| Formula | Space group | Method | Result |
|---|---|---|---|
| WRuO4 | P-421m | DFT-r2SCAN | conventional cell volume (Z = 2) 129.9 Å³; volume per atom 10.82 Å³ |
| Ga5AlP4As2 | P3m1 | DFT-HSE06 | conventional cell volume (12 atoms) 258.4 Å³ |
| BaCaCuGaO3Se | P4/nmm | HSE06+D3 | conventional cell volume (16 atoms) 233.6 Å³ |
| TiMoSi4 | F222 | MACE-MPA-0 (machine-learned potential) | conventional cell volume (Z = 4) 329.5 Å³; volume per atom 13.73 Å³ |
| Ba2Pd2Au | C2/m | DFT-r2SCAN | conventional cell volume 579.0 Å³; number of formula units Z 4 |
| Na2Ce2NpS6 | C2/m | r²SCAN+rVV10 | conventional cell volume (22 atoms) 570.5 Å³; volume per atom 25.93 Å³ |
| Li2Y3CuSn3 | Amm2 | DFT-r2SCAN | conventional cell volume 413.1 Å³; number of formula units Z 2; volume per atom 22.95 Å³ |
| Cd5SnS5Te | P3m1 | HISS | conventional cell volume 266.8 Å³; number of formula units Z 1 |
| SnGe3O8 | C2 | DFT-PBEsol | conventional cell volume 365.0 Å³; number of atoms in the cell 24 |
| NaMgAs | F-43m | DFT (LDA) | conventional cell volume (Z = 4) 263.1 Å³ |
| SrCu2Ge2 | I4/mmm | DFT-r2SCAN | conventional cell volume (10 atoms) 184.3 Å³ |
| Cd2SeS | P-4m2 | DFT-PBEsol | conventional cell volume 105.4 Å³; number of atoms in the cell 4 |
| MoGa6Al7Sb6As7S | R3 | r²SCAN+rVV10 | conventional cell volume (hexagonal axes) 2123 Å³; number of formula units Z 3 |
| silica | C2221 | LAK | conventional cell volume (Z = 8) 350.1 Å³ |
| MoOCl2 | C2/m | DFT-r2SCAN | conventional cell volume 322.2 Å³; number of atoms in the cell 16 |
| Ba2SrBN3 | P4mm | r²SCAN+rVV10 | conventional cell volume 138.4 Å³; number of atoms in the cell 7 |